Simulation summary

Compound & Symmetry & System & Functional & Result \\
\hline
(0001)-oriented platinum diselenide surface & R-3m & top layer Se, then Pt, Se and Se & r²SCAN+rVV10 & perpendicular relaxation of the outermost selenium atoms away from the slab's central plane -0.02 Å \\
(10-1)-oriented CsOH·3H$_{2}$O surface & P2$_{1}$/c & top layer H, then CsH & r²SCAN+rVV10 & perpendicular relaxation of the outermost hydrogen atoms away from the slab's central plane 0.28 Å \\
(001)-oriented Mg2 Rh1 surface & I4/mmm & top layer Mg, then Rh & r²SCAN & perpendicular relaxation of the outermost magnesium atoms away from the slab's central plane 0.01 Å \\
(10-1)-oriented X1-lutetium oxyorthosilicate surface & - & top layer O, then O, O and Lu & r²SCAN & perpendicular relaxation of the outermost oxygen atoms away from the slab's central plane -0.10 Å \\
B2 ScIr & Pm-3m & (110) surface, ending in ScIr over ScIr & r²SCAN & perpendicular relaxation of the outermost scandium atoms away from the slab's central plane 0.08 Å; perpendicular relaxation of the outermost iridium atoms away from the slab's central plane -0.15 Å \\
Nd2CoMnO6 & P21/c & (10-1) surface, ending in O over O, O and Nd2CoMn & r²SCAN+U & perpendicular relaxation of the outermost oxygen atoms away from the slab's central plane -2.03 Å \\
Ca2Zn2Bi3 & C2/m & (10-1) surface, ending in Bi over Zn & r²SCAN+rVV10 & perpendicular relaxation of the outermost bismuth atoms away from the slab's central plane -0.04 Å \\
(011)-oriented Cd1 O10 Pb6 Te1 surface & C222$_{1}$ & top layer O (out of CdO), then 2 Pb (out of Pb$_{2}$O$_{2}$), 2 O (out of Pb$_{2}$O$_{2}$), PbO, Cd (out of CdO) and O & r²SCAN & perpendicular relaxation of the outermost oxygen atoms away from the slab's central plane -0.08 Å \\
(001)-oriented La1 Se3 Y1 surface & Pnma & top layer Y, then Se & r²SCAN+rVV10 & perpendicular relaxation of the outermost yttrium atoms away from the slab's central plane -0.47 Å \\
(001)-oriented stannite Cu$_{2}$BeSnS$_{4}$ surface & - & top layer half a layer of Cu, then 2 S & r²SCAN & perpendicular relaxation of the outermost copper atoms away from the slab's central plane -0.97 Å \\
(10-10)-oriented wurtzite aluminum antimonide surface & - & top layer AlSb, then AlSb & r²SCAN+rVV10 & perpendicular relaxation of the outermost aluminum atoms away from the slab's central plane -0.61 Å; perpendicular relaxation of the outermost antimony atoms away from the slab's central plane 0.26 Å \\
La2AgSi2 & C2/m & (010) surface, ending in La2AgSi2 over La2AgSi2 & r²SCAN & perpendicular relaxation of the outermost silver atoms away from the slab's central plane -0.04 Å \\
(001)-oriented Ru1 Si2 Ti1 Y1 surface & I-4m2 & top layer half a layer of Y, then Si & r²SCAN & perpendicular relaxation of the outermost yttrium atoms away from the slab's central plane -0.30 Å \\
(10-12)-oriented Bi1 O6 Sr1 Ta1 surface & P-31c & top layer 2 O, then O & r²SCAN & perpendicular relaxation of the outermost oxygen atoms away from the slab's central plane -0.06 Å \\
SmCrB4 & Pbam & (100) surface, ending in B over B and SmCrB & r²SCAN & perpendicular relaxation of the outermost boron atoms away from the slab's central plane -0.36 Å \\
(100)-oriented zinc-blende indium(III) antimonide surface & - & top layer half a layer of In, then Sb & r²SCAN+rVV10 & perpendicular relaxation of the outermost indium atoms away from the slab's central plane -1.40 Å \\